DFT results

monoclinic HgCd2BeTe4 (Pc, no. 7) by r2SCAN+rVV10 => volume of the conventional unit cell (Z = 2) 496.5 Å³